Simulation summary

compound, space group, case, measured, method, remark, result
Ho2CN2O2, P-3m1, at 5 GPa, -, DFT-r2SCAN, -, volume per atom 13.3 A^3/atom
Mg4Zn3O7, I4/mmm, -, -, rigid-ion Morse (force field), -, volume per atom 9.3 A^3/atom
Sr2TiNbO6, P4/mmm, -, -, r²SCAN+U, -, unscreened plasma energy of the conduction electrons 3.51 eV; first (lowest) plasmon energy 1.66 eV; spectral width of the transmission window above the plasmon 2.58 eV; αs (opaque sample) 59 %; VLT (10 nm film) 98 %; hyperbolic spectral bandwidth Δ(ħω) 0.00 eV
Zr4CoPdP2, Pm, -, -, PBEsol+DMFT, -, largest lasting magnetic moment of any d shell in the paramagnetic regime 0.125 μB; maximum instantaneous local moment of a d shell 1.446 μB; quasiparticle mass renormalization 1.063
Li4CuOsO6, C2, -, -, r²SCAN+U, -, minimum Os–O interatomic distance 1.87 Å; minimum Cu–O interatomic distance 1.97 Å; minimum Li–O interatomic distance 2.00 Å
ZrZnIn, P63/mmc, -, -, DFT-r2SCAN, -, Drude plasma energy ħΩ_p 3.55 eV; √⟨v_F²⟩ 5.36 ×10⁵ m/s; ρ0 × λ 22.2 ×10⁻¹⁶ Ω m²; smallest principal plasma frequency 2.26 eV; plasma frequency along the direction where it is highest 5.26 eV; ρλ product along the best axis 10.8 ×10⁻¹⁶ Ω m²
Ba5Pd2Ga, I4/mcm, -, -, DFT-r2SCAN, -, magnitude of the Ga quadrupole coupling constant 4.40 MHz; highest-frequency Ga NQR line 2.20 MHz
BaB2Se4, Cc, at 600 K, -, r²SCAN+rVV10, -, frequency at 50% cumulative lattice thermal conductivity for 100 nm grains 39 cm-1; frequency at 90% cumulative lattice thermal conductivity for 100 nm grains 215 cm-1
BaSr2Al2P4, C2/m, -, -, r²SCAN+rVV10, -, number of electrons in occupied 5p states per Ba atom 6.0; centroid of the occupied Ba 5p PDOS (E_VBM = 0) -13.14 eV; number of electrons in occupied 3p states per Al atom 1.9; number of electrons in occupied 3p states per P atom 4.5; centroid of the occupied P 3p PDOS (E_VBM = 0) -2.29 eV
RbNaS, P4/nmm, S vacancy, -, DFT-HSE06, further charges may be stable, double donor level (+2/+1) above Ev 1.27 eV; double donor level (+2/+1) below Ec 2.20 eV; donor level (+1/0) above Ev 2.48 eV; donor level (+1/0) below Ec 0.99 eV
La5B2N6, C2/m, -, La5B2N6 (monoclinic): density 6.55 g/cm³ (X-ray density), DFT-r2SCAN, -, theoretical density 6.57 g/cm^3; decomposition energy (negative if stable) -7 meV atom⁻¹; cohesive energy Ec 6.21 eV per atom; D(EF) 0.09 per eV per atom
Hf2CrAl, P4/mmm, -, -, DFT-r2SCAN, -, unscreened plasma energy of the conduction electrons 3.49 eV; lowest principal unscreened plasma frequency 2.93 eV; first (lowest) plasmon energy 17.43 eV; αs (opaque sample) 47 %; VLT (10 nm film) 16 %; hyperbolic spectral bandwidth Δ(ħω) 0.00 eV